Simulation summary

- Na3CrP2O8 (space group C2/m): r²SCAN unit cell volume 311.1 Å³, number of atoms in the cell 28
- Hg3Te2 (space group P-3m1): r²SCAN unit-cell volume 184.5 Å³, number of formula units Z 1